r2SCAN+rVV10 gives C24H26CuO4 (P-1) an electron DOS effective mass of 13 m0, an effective density of states in the conduction band at 300 K of 1.2e+21 cm^-3, an energy offset of the next same-spin conduction band of 0.89 eV, an absolute energy difference between the majority- and minority-spin conduction band edges of 0.90 eV, a valence band DOS mass of 11 m0 and a 300 K effective density of valence-band states N_V of 8.6e+20 cm^-3.

r2SCAN+rVV10 predicts that BaSn2Te3 (C2/c) has an electron DOS effective mass of 1.4 m0, an effective density of states in the conduction band at 300 K of 4e+19 cm^-3, a CB1–CB2 separation of 0.11 eV, a hole effective mass m_h* of 0.37 m0, a valence band DOS mass of 0.53 m0 and a 300 K effective density of valence-band states N_V of 9.8e+18 cm^-3.

r²SCAN gives TbMo2SbO9 (C2/c) an electron DOS effective mass of 3.3 m0, an effective density of states in the conduction band at 300 K of 1.5e+20 cm^-3, a CB1–CB2 separation of 0.03 eV, a hole effective mass m_h* of 13 m0, a valence band DOS mass of 8.3 m0 and a 300 K effective density of valence-band states N_V of 6e+20 cm^-3.

r²SCAN gives Ca2GeP2 (Cmc21) an electron DOS effective mass of 0.87 m0, an effective density of states in the conduction band at 300 K of 2e+19 cm^-3, a CB1–CB2 separation of 0.00 eV, a hole effective mass m_h* of 0.31 m0, a valence band DOS mass of 0.53 m0 and a 300 K effective density of valence-band states N_V of 9.6e+18 cm^-3.

r2SCAN+rVV10 gives monoclinic Rb2KNpSe4 (P2/m) an electron DOS effective mass of 3.7 m0, an effective density of states in the conduction band at 300 K of 1.8e+20 cm^-3, an energy offset of the next same-spin conduction band of 0.08 eV, a hole effective mass m_h* of 4.3 m0, a valence band DOS mass of 4.8 m0 and a 300 K effective density of valence-band states N_V of 2.6e+20 cm^-3.

r2SCAN+U gives Ni2O(BO3) (Pnma) an electron DOS effective mass of 8.1 m0, an effective density of states in the conduction band at 300 K of 5.8e+20 cm^-3, an energy offset of the next same-spin conduction band of 0.00 eV, a hole effective mass m_h* of 4.8 m0, a valence band DOS mass of 10 m0 and a 300 K effective density of valence-band states N_V of 8.5e+20 cm^-3.

r²SCAN gives tetragonal Na4UO5 (I4/m) an electron DOS effective mass of 45 m0, an effective density of states in the conduction band at 300 K of 7.7e+21 cm^-3, a CB1–CB2 separation of 0.52 eV, a hole effective mass m_h* of 3.7 m0, a valence band DOS mass of 5.7 m0 and a 300 K effective density of valence-band states N_V of 3.4e+20 cm^-3.

r²SCAN predicts that cubic NbFeAs (F-43m) has an electron DOS effective mass of 0.70 m0, an effective density of states in the conduction band at 300 K of 1.5e+19 cm^-3, a CB1–CB2 separation of 0.62 eV, a hole effective mass m_h* of 0.94 m0, a valence band DOS mass of 3.8 m0 and a 300 K effective density of valence-band states N_V of 1.9e+20 cm^-3.

r2SCAN+rVV10 predicts that NpHAt2 (R3m) has an electron DOS effective mass of 2.9 m0, an effective density of states in the conduction band at 300 K of 1.2e+20 cm^-3, an energy offset of the next same-spin conduction band of 0.00 eV, a hole effective mass m_h* of 11 m0, a valence band DOS mass of 10 m0 and a 300 K effective density of valence-band states N_V of 8.1e+20 cm^-3.

r2SCAN+rVV10 predicts that monoclinic C18H16N4Pt (C2/c) has an electron DOS effective mass of 6.6 m0, an effective density of states in the conduction band at 300 K of 4.2e+20 cm^-3, a CB1–CB2 separation of 0.00 eV, a hole effective mass m_h* of 3.8 m0, a valence band DOS mass of 6.6 m0 and a 300 K effective density of valence-band states N_V of 4.3e+20 cm^-3.

r2SCAN+U gives tetragonal spinel zinc manganite an electron DOS effective mass of 2.1 m0, an effective density of states in the conduction band at 300 K of 7.4e+19 cm^-3, an energy offset of the next same-spin conduction band of 0.08 eV, a hole effective mass m_h* of 2.2 m0, a valence band DOS mass of 5.1 m0 and a 300 K effective density of valence-band states N_V of 2.9e+20 cm^-3.

r²SCAN predicts that monoclinic Na4ZnPd3O8 (C2/m) has an electron DOS effective mass of 0.74 m0, an effective density of states in the conduction band at 300 K of 1.6e+19 cm^-3, a CB1–CB2 separation of 0.53 eV, a hole effective mass m_h* of 3.0 m0, a valence band DOS mass of 5.0 m0 and a 300 K effective density of valence-band states N_V of 2.8e+20 cm^-3.